| crystal | symmetry | case | theory | remark | result |
|---|---|---|---|---|---|
| rhombohedral KY3Te4 | R-3m | - | r2SCAN+rVV10 | - | formation energy from the elements -1.60 eV/atom |
| tetragonal CuGa5Te8 | P-42m | - | r2SCAN+rVV10 | - | mean Bader atomic volume of copper 16.9 Å3; mean Bader atomic volume of gallium 18.3 Å3; mean Bader atomic volume of tellurium 38.5 Å3 |
| tetragonal LaNi2P2 | I4/mmm | - | r²SCAN | - | elastic tensor component C11 241 GPa; elastic tensor component C12 49.4 GPa; elastic tensor component C13 90.5 GPa; elastic tensor component C33 89.4 GPa; elastic tensor component C44 69.7 GPa; elastic tensor component C66 53.5 GPa |
| wurtzite AlN | P63mc | Zn replacing Al adjacent to Ge replacing Al | HSE06 | - | metastable E(−2/−1) - E_VBM 4.71 eV; metastable E_CBM - E(−2/−1) 0.88 eV |
| monoclinic Ge3Se2S | C2/m | holes | HSE06+SOC | - | Seebeck coefficient at 300 K and a carrier concentration of 1e+18 cm⁻³ 232 μV K⁻¹; Seebeck coefficient at 300 K and a carrier concentration of 1e+19 cm⁻³ 95 μV K⁻¹; Seebeck coefficient at 300 K and a carrier concentration of 1e+20 cm⁻³ 38 μV K⁻¹ |
| triclinic BaCu4N2 | P1 | - | r²SCAN | - | largest site-resolved magnetic moment 0.20 Bohr magnetons; μ_0M 0.02 T; absolute DOS spin polarization at E_F 11 %; energy change from FM to the most stable non-FM ordering -23 meV per magnetic atom |
| orthorhombic Rb2AuTaS4 | Fddd | - | r2SCAN+rVV10 shifted to the HSE06 gap | - | direct optical absorption onset E_onset at 1 μm⁻¹ 2.93 eV; calculated absorption onset energy minus bandgap 0.20 eV; direct optical absorption onset E_onset at 10 μm⁻¹ 3.40 eV; linear absorption coefficient (direct transitions, 589 nm) 0.00 per μm; ideal solar cell efficiency for a 0.5 μm thick absorber with direct absorption only 4.9 % |
| monoclinic AgSeO4 | C2/c | - | r²SCAN | - | main component V_zz of the EFG tensor at Ag -3.09 ×10²¹ V/m²; EFG asymmetry parameter η at the Ag site 0.71; main component V_zz of the EFG tensor at Se -0.85 ×10²¹ V/m²; EFG asymmetry parameter η at the Se site 0.05 |
| tetragonal BeHgS2 | P-4m2 | - | PBEsol on HSE06 bands+SOC | doubtful | one-third of the trace of the electron mobility tensor at 300 K 200.1 cm2/V·s; electron mobility perpendicular to the c axis at 300 K 189.6 cm2/V·s; c-axis component of the electron mobility tensor at 300 K 221.1 cm2/V·s; 300 K hole mobility μ_p, avg. over crystal directions 30.03 cm2/V·s; hole mobility in the ab plane at 300 K 26.20 cm2/V·s; μ_h along c at 300 K 37.69 cm2/V·s |
| tetragonal ZrRh2Cu | P4/mmm | - | r²SCAN | - | shear modulus G 87 GPa; modulus of elasticity in tension 227 GPa |
| triclinic MnTaO4 | P-1 | - | r2SCAN+U shifted to the HSE06 gap | - | direct optical absorption onset E_onset at 1 μm⁻¹ 2.99 eV; calculated absorption onset energy minus bandgap 0.24 eV; direct optical absorption onset E_onset at 10 μm⁻¹ 4.09 eV; linear absorption coefficient (direct transitions, 589 nm) 0.00 per μm; ideal solar cell efficiency for a 0.5 μm thick absorber with direct absorption only 5.0 % |
| CaZnF4 | I41/a | at 300 K | r²SCAN | - | heat-carrier mean free path (median) 3.7 nm; median heat-carrier speed 2.5 km s⁻¹; median relaxation time τ of the heat carriers 1.3 ps |
| MoP2 (111) (Cmc21)/CaB2O4 (001) (Pbcn) stack | - | - | r2SCAN+rVV10 | this method failed a lab check: work of separation | separation work 0.549 J m⁻² |
| tetragonal Y3Ru2 | I4/mmm | - | r2SCAN+rVV10 | - | main component V_zz of the EFG tensor at Ru 2.61 ×10²¹ V/m²; EFG asymmetry parameter η at the Ru site 0.00; size of the Ru NMR quadrupolar coupling C_Q 29.0 MHz; highest nuclear quadrupole resonance frequency of ruthenium 8.70 MHz |
| L21 Cu2MnAl (111) | - | outermost layer Mn, subsurface Cu | r²SCAN | - | electron work function 3.52 eV |
| monoclinic LaP2 | Cc | - | r2SCAN+SOC | - | VB spin splitting 2 meV; spin-splitting parameter α of the valence band 0.09 eV Å; spin splitting Δ_CB 1 meV |